## Ac3CeK4S8 (R-3m)
r2SCAN+rVV10 shifted to the HSE06 gap results
onset of direct absorption at 1 per μm: 5.35 eV
theoretical onset above band gap: 2.05 eV
onset of direct absorption at 10 per μm: 5.49 eV
direct absorption at 589 nm: 0.00 per μm
efficiency of an ideal solar cell 0.5 μm thick by direct absorption: 0.4 %

## ordered HgGeAs0.5P1.5 (C2), at 300 K
r²SCAN results
frequency below which heat is carried (50%): 26 cm-1
frequency below which heat is carried (90%): 118 cm-1

## LiH2C5O4 (P-1)
HSE results
electronic permittivity: 2.60
refractive index: 1.61
birefringence: 0.332
reflectance below the gap: 0.055
electronic polarisability: 10.5 Å³ per formula unit

## FeNbB (P-62m)
r2SCAN+DMFT at 600 K with a fixed double counting, paramagnetic results
paramagnet's gap by DMFT: 0.0 eV
largest instantaneous local moment along one axis by DMFT: 1.75 μB
paramagnet's largest lasting local moment along one axis by DMFT: 0.43 μB

## Sr2MnZn2As2O2 (I4/mmm)
r²SCAN results
magnetic moment: 0.00 μB/atom

## Ta7B8S8 (P3m1)
r²SCAN results
formation energy: -0.84 eV/atom

## KAs4O6I (P6/mmm)
r2SCAN+rVV10 results
bulk modulus: 44 GPa

## Ba2ScSbO6 (Fm-3m)
r2SCAN with the gap of HSE06, with independent particles results
film's extinction coefficient k at 365 nm: 0.00
film's refractive index n at 365 nm: 2.06

## Na2CdPdF6 (P21/c)
r²SCAN results
theoretical least direct gap: 2.00 eV

## InSc3S6 (C2/c)
r²SCAN results
bulk modulus: 59 GPa

## melt-quenched amorphous Zr0.56Ti0.33Si0.11
r²SCAN results
remark: a learned potential made the glass
density: 5.75 g/cm³

## RhNb (P2/m)
r²SCAN results
density of states within about 0.2 eV of the Fermi level: 0.973 states/eV per atom